First-principles data

At the r2SCAN on a learned potential's paths level, interstitial Al diffusion in 3C-AlN (ion charge: 3, path: the easiest) shows a migration barrier of 2.64 eV.

According to HSE06, vacancy-mediated S diffusion on the O sublattice in monoclinic ZrO2 (q = 0) (remark: In HSE06, in the smaller cell, the end of a hop relaxed to below the form that HSE06's barrier counts from, so that barrier may be too low by about 0.1 eV; this method missed its lab check) has an Em along [0 1 0] of 2.61 eV.

At the r2SCAN on a learned potential's paths level, La vacancy diffusion in bixbyite La2O3 (ion charge: 3, path: the easiest) shows a migration barrier of 2.07 eV.

At the r2SCAN on a learned potential's paths level, Sc vacancy diffusion in zircon-type ScAsO4 (ion charge: 3, path: the easiest) shows a migration barrier of 1.98 eV.